* SrAl$_2$S$_4$ (Cccm): r2SCAN dE_g/dT due to thermal expansion at 300 K 0.04 meV/K, zero-point lattice expansion (ZPLE) contribution to the band gap ZPR 4 meV, ΔE$_g$(300 K) from thermal expansion (incl. zero-point) 13 meV
* GaAl$_4$P$_5$ (Imm2): r2SCAN dE_g/dT at 300 K -0.34 meV/K, energy gap shift due to zero-point motion -86 meV, band gap renormalization at 300 K -152 meV, thermal shift of the energy gap on going from 0 to 300 K -66 meV, mean ε$_∞$ 7.70